[r2SCAN] RaSO4 (Pnma): electrons per atom (filled shells, S 3p) = 1.2, band centre from the valence band top (filled shells, S 3p) = -5.62 eV, electrons per atom (filled shells, O 2p) = 5.0, band centre from the valence band top (filled shells, O 2p) = -2.44 eV
[r2SCAN] Ca3Au7Si2 (#10): electrons per atom (filled shells, Au 5d) = 9.7, band centre from the Fermi level (filled shells, Au 5d) = -4.80 eV, electrons per atom (filled shells, Si 3p) = 3.5, band centre from the Fermi level (filled shells, Si 3p) = -3.65 eV